GdNiSi (space group Pnma) by r2SCAN -> cell volume V 207.0 Å³, number of atoms in the cell 12
Sc4NiZn (space group F-43m) by r2SCAN -> conventional cell volume 1886 Å³, number of atoms in the cell 96
Ag2CdSiSSe3 (space group Cm) by WC -> conventional cell volume (16 atoms) 385.2 Å³
CaHgI2 (space group R-3m) by PET-OMat-S (machine-learned potential) -> cell volume (hexagonal axes, Z = 3) 583.7 Å³